Within r²SCAN, orthorhombic Al<sub>2</sub>ZrSc<sub>3</sub>Si<sub>4</sub> [Amm2, #38] is found to have a total magnetic moment of 0.00 μB per formula unit. cubic Cr<sub>2</sub>TlKF<sub>6</sub> [Fm-3m, #225] was studied in LDA (remark: another spin order may be lower), where its total magnetic moment equals 8.0 μB per formula unit. Within r²SCAN, rhombohedral GaZn<sub>3</sub>N<sub>3</sub> [R3m, #160] is found to have a total magnetic moment of 0.00 μB per formula unit. Cr2Rh3Pt4 [C2/m] was studied in vdW-DF-cx (remark: not the ground state), where its total magnetic moment equals 3.31 μB per formula unit. Within r2SCANh, monoclinic Bi<sub>7</sub>Lu<sub>8</sub>SbO<sub>32</sub> [C2, #5] is found to have a total magnetic moment of 0.00 μB per formula unit. Within GGA-PBE, tetragonal SnRuSr<sub>2</sub>O<sub>6</sub> [P4/mbm, #127] (remark: another spin order may be lower) is found to have a total magnetic moment of 1.74 μB per formula unit. MnV3O9 [C2/c] was studied in r2SCAN+U, where its total magnetic moment equals 0.00 μB per formula unit. Within HSE06+D3, trigonal Cu<sub>6</sub>Ge<sub>2</sub>HI<sub>7</sub> [P3m1, #156] is found to have a total magnetic moment of 0.00 μB per formula unit. monoclinic RhTeCl [C2/m, #12] was studied in r2SCAN+rVV10, where its total magnetic moment equals 0.00 μB per formula unit. rhombohedral FeMgLaSrO<sub>6</sub> [R3, #146] was studied in r2SCAN+rVV10, where its total magnetic moment equals 0.00 μB per formula unit. Within r2SCAN+rVV10, triclinic SbSeS<sub>5</sub> [P1, #1] is found to have a total magnetic moment of 0.00 μB per formula unit. Within HSEsol, tetragonal HgBa<sub>2</sub>Se<sub>2</sub> [P4/nmm, #129] is found to have a total magnetic moment of 0.00 μB per formula unit. Within r²SCAN, monoclinic barium trititanate (BaTi<sub>3</sub>O<sub>7</sub>) [P2<sub>1</sub>/m, #11] is found to have a total magnetic moment of 0.00 μB per formula unit. monoclinic FeNiHTeO<sub>6</sub> [Pc, #7] was studied in r2SCAN+U, where its total magnetic moment equals 3.0 μB per formula unit. Cu2NiF5 [Cmcm] was studied in r2SCAN+U, where its total magnetic moment equals 0.00 μB per formula unit. Within r2SCAN+rVV10, orthorhombic HgBO<sub>2</sub> [Cmce, #64] is found to have a total magnetic moment of 0.00 μB per formula unit. Within r²SCAN, Tc8NiPd [Amm2] is found to have a total magnetic moment of 0.00 μB per formula unit. Within r²SCAN, tetragonal Ag<sub>2</sub>Ru<sub>2</sub>Ti<sub>3</sub> [I4/mmm, #139] is found to have a total magnetic moment of 0.00 μB per formula unit. tetragonal Ce<sub>2</sub>CaSe<sub>4</sub> [I-42d, #122] was studied in r2SCAN+rVV10, where its total magnetic moment equals 0.00 μB per formula unit. tetragonal Sn<sub>4</sub>Ir<sub>4</sub>Ho<sub>3</sub>Na<sub>2</sub>Si<sub>6</sub> [P4/mbm, #127] was studied in GGA-PBEsol (remark: 4f moments left out), where its total magnetic moment equals 0.00 μB per formula unit. Within r2SCAN+U, orthorhombic CrNiSr<sub>2</sub>O<sub>5</sub> [Ima2, #46] is found to have a total magnetic moment of 0.00 μB per formula unit. tetragonal ZnNi<sub>3</sub> [P4/mmm, #123] was studied in r2SCAN+SOC (remark: another spin order may be lower), where its total magnetic moment equals 1.57 μB per formula unit. Within r2SCAN+rVV10, tetragonal In<sub>2</sub>CuAsTe<sub>2</sub> [I-4m2, #119] is found to have a total magnetic moment of 0.00 μB per formula unit. tetragonal yttrium dicarbide [I4/mmm, #139] was studied in r²SCAN, where its total magnetic moment equals 0.00 μB per formula unit. ZnGeS2 [P6_3mc] was studied in r²SCAN, where its total magnetic moment equals 0.00 μB per formula unit. beta-yttrium pyrosilicate was studied in r2SCAN+rVV10, where its total magnetic moment equals 0.00 μB per formula unit. Within r2SCAN+rVV10, tetragonal BiAgOS [P4/nmm, #129] is found to have a total magnetic moment of 0.00 μB per formula unit. Within r²SCAN, orthorhombic AlPrCaO<sub>4</sub> [Cmcm, #63] (remark: 4f moments left out) is found to have a total magnetic moment of 0.00 μB per formula unit. trigonal In<sub>2</sub>Sc<sub>4</sub>O<sub>9</sub> [P-3c1, #165] was studied in HSE, where its total magnetic moment equals 0.00 μB per formula unit. Within SOGGA, orthorhombic CuCoRuTa [Pmmm, #47] (remark: other calculations of this phase find no net moment) is found to have a total magnetic moment of 0.58 μB per formula unit. Within r2SCANh, In2GaAlN4 [I-4] is found to have a total magnetic moment of 0.00 μB per formula unit. orthorhombic KMgPO<sub>4</sub>·H<sub>2</sub>O [Pmn2<sub>1</sub>, #31] was studied in r2SCAN+rVV10, where its total magnetic moment equals 0.00 μB per formula unit.